hexagonal Th3ZrSb5 in P6_3/mcm by r²SCAN+rVV10 => crystal density 9.48 g/cm3, E_hull (compound itself excluded from the hull) 53 meV atom⁻¹, energy of cohesion 5.34 eV/atom, density of states at the Fermi energy 0.88 per eV per atom
hexagonal Pd3Cu3Sn2 in P-6m2 by DFT (PBEsol) => crystal density 10.42 g/cm3, mean nearest-neighbour (NN) spacing 2.684 angstrom, a-axis length 5.618 angstrom, c 4.358 angstrom, mean distance between the palladium site and the 12 closest atoms 2.753 angstrom